First-principles data

compound  symmetry  method  result
NaLiCaI₄  Imma  r2SCAN+rVV10  average Bader volume of Na 9.8 Å³; average Bader volume of Li 4.3 Å³; average Bader volume of Ca 14.6 Å³; average Bader volume of I 55.6 Å³
C6H16N2O6P2Pb  C2/c  r2SCAN+rVV10  average Bader volume of N 9.2 Å³; average Bader volume of H 5.5 Å³; average Bader volume of Pb 24.4 Å³; average Bader volume of C 8.6 Å³; average Bader volume of P 3.5 Å³; average Bader volume of O 17.6 Å³
W4MoCr  P4/mmm  DFT (r2SCAN)  average Bader volume of W 16.3 Å³; average Bader volume of Mo 14.7 Å³; average Bader volume of Cr 11.1 Å³
Nb₂Ru₅ZnB₂  P4/mbm  DFT (r2SCAN)  average Bader volume of Nb 12.7 Å³; average Bader volume of Ru 15.4 Å³; average Bader volume of Zn 11.0 Å³; average Bader volume of B 7.1 Å³